First-principles data

r2SCAN+rVV10 with HSE06 band edges gives an AlInP<sub>2</sub>(100) [zincblende (110)]/Ag<sub>2</sub>SO<sub>4</sub>(011) heterostructure a VBO (AlInP<sub>2</sub> relative to Ag<sub>2</sub>SO<sub>4</sub>) of 2.22 eV and a CBO (AlInP<sub>2</sub> relative to Ag<sub>2</sub>SO<sub>4</sub>) of 1.24 eV. DFT-r2SCAN predicts that the Sc-Hf-Ru compound Sc<sub>2</sub>HfRu<sub>3</sub> (P-3m1, No. 164) has a 11 component of the elastic stiffness tensor in Voigt notation of 268 GPa, a 12 component of the elastic stiffness tensor in Voigt notation of 116 GPa, a 13 component of the elastic stiffness tensor in Voigt notation of 132 GPa, a 33 component of the elastic stiffness tensor in Voigt notation of 252 GPa, a 44 component of the elastic stiffness tensor in Voigt notation of 90.2 GPa and a 14 component of the elastic stiffness tensor in Voigt notation of -23.0 GPa. r2SCAN+rVV10 predicts that rubidium sodium thorium telluride (Rb<sub>3</sub>NaTh<sub>2</sub>Te<sub>6</sub>) (C2/m, No. 12) has a distance to the convex hull of 25 meV per atom, an atomization energy per atom of 4.02 eV/atom, a ρ<sub>calc</sub> of 5.30 g/cm^3 and a ΔH<sub>f</sub> (incl. SOC) of -1.405 eV/atom. r2SCAN+rVV10 with HSE06 band edges predicts that the N<sub>O</sub> defect in C<sub>12</sub>H<sub>16</sub>CaK<sub>2</sub>N<sub>12</sub>O<sub>16</sub> (C2/m, No. 12) (site 8j at 0.2 0.15 0.68, in equilibrium with the phases into which the crystal would decompose) has a defect formation energy at the valence band maximum (q = 0) of 2.02 eV and a defect formation energy at the valence band maximum (q = -1) of 4.33 eV. HSE06 with spin–orbit coupling gives barium platinum phosphide (BaPt<sub>2</sub>P<sub>3</sub>) (P2<sub>1</sub>/c, No. 14) a σ/τ (undoped, best-conducting axis, 300 K) of 0.00035 ×10¹⁸ per Ω m s, a σ/τ (undoped, best-conducting axis, 600 K) of 0.094 ×10¹⁸ per Ω m s, a σ/τ (undoped, best-conducting axis, 900 K) of 0.84 ×10¹⁸ per Ω m s, an undoped σ/τ along the second-best conducting axis at 300 K of 0.00026 ×10¹⁸ per Ω m s, an undoped σ/τ along the second-best conducting axis at 600 K of 0.062 ×10¹⁸ per Ω m s and an undoped σ/τ along the second-best conducting axis at 900 K of 0.49 ×10¹⁸ per Ω m s. DFT-HSE06 predicts that indium tin antimonide (InSn<sub>2</sub>Sb) (I-42d, No. 122) has a theoretical bandgap energy of 0.00 eV. DFT-r2SCAN gives YPd15Sn4 (P4/mmm) an average Bader charge of Y of 1.73 e, an average Bader charge of Pd of -0.35 e and an average Bader charge of Sn of 0.87 e. DFT-r2SCAN gives the Sc-W-Mo compound ScW<sub>2</sub>Mo<sub>3</sub> (P4/mmm, No. 123) a V<sub>zz</sub> at the Sc nucleus of -0.13 ×10²¹ V/m², a Sc-site field-gradient asymmetry parameter of 0.00, an absolute value of the nuclear quadrupole coupling constant of scandium of 0.708 MHz, a highest pure quadrupole resonance frequency of scandium of 0.152 MHz, a V<sub>zz</sub> at the W nucleus of -2.26 ×10²¹ V/m² and a W-site field-gradient asymmetry parameter of 0.00. HISS gives CdGa<sub>4</sub>P<sub>4</sub>Se (R3m, No. 160) a theoretical bandgap energy of 2.54 eV. r2SCAN+rVV10 predicts that a-SiO<sub>2</sub>-B<sub>2</sub>O<sub>3</sub>-GeO<sub>2</sub>-Li<sub>2</sub>O (molar ratio 67.5:15.1:12:5.4) (remark: a learned potential made the glass) has an optical dielectric constant of 2.24 and an ε(0) of 4.19. DFT-r2SCAN predicts that the Sc-Mg-Pt-Ga compound Sc<sub>2</sub>MgPt<sub>4</sub>Ga (R-3m, No. 166) has a V<sub>zz</sub> at the Sc nucleus of 0.20 ×10²¹ V/m², a Sc-site field-gradient asymmetry parameter of 0.00, an absolute value of the nuclear quadrupole coupling constant of scandium of 1.04 MHz, a highest pure quadrupole resonance frequency of scandium of 0.223 MHz, a V<sub>zz</sub> at the Mg nucleus of -0.02 ×10²¹ V/m² and a V<sub>zz</sub> at the Ga nucleus of -0.34 ×10²¹ V/m². r2SCAN+rVV10 with HSE06 band edges predicts that the P<sub>S</sub> defect in 2H-WS<sub>2</sub> (P6<sub>3</sub>/mmc, No. 194) has a (0/-) CTL above the VBM of 0.09 eV and a (0/-) CTL below the CBM of 1.48 eV. r2SCAN+rVV10 gives amorphous ZrO<sub>2</sub>/Al<sub>2</sub>O<sub>3</sub>-doped HfO<sub>2</sub> (12.8 mol% ZrO<sub>2</sub> and 6.4 mol% Al<sub>2</sub>O<sub>3</sub>) (remark: a learned potential made the glass; this method failed its lab check; its conductivities tend to be low) an Allen-Feldman thermal conductivity at 100 K of 0.412 W/mK, an Allen-Feldman thermal conductivity at 150 K of 0.582 W/mK, an Allen-Feldman thermal conductivity at 200 K of 0.713 W/mK, an Allen-Feldman thermal conductivity at 250 K of 0.809 W/mK, an Allen-Feldman thermal conductivity at 400 K of 0.966 W/mK and an Allen-Feldman thermal conductivity at 500 K of 1.02 W/mK. r2SCAN+rVV10 gives a SnTe(110)/CdTe(110) heterostructure (remark: this method missed its lab check) a VBO (SnTe relative to CdTe) of 0.71 eV and a CBO (SnTe relative to CdTe) of -0.07 eV. DFT-r2SCAN gives KVO2(SO4)·3H2O (P21) a shortest H–O distance of 0.97 angstrom, a shortest S–O distance of 1.45 angstrom, a shortest V–O distance of 1.61 angstrom and a shortest K–O distance of 2.75 angstrom. DFT-r2SCAN gives lanthanum cobalt germanide (LaCoGe) (P4/nmm, No. 129) (spins ferromagnetic) (remark: doubtful: it relaxed to a cell whose proportions differ from the given one's by over 8%) a density of states N(E) averaged over approximately E<sub>F</sub> ± 0.4 eV of 0.642 states/eV per atom, a spin polarization near the Fermi level of -17.22 % and a largest local magnetic moment (spin contribution) of 1.459 μ_B.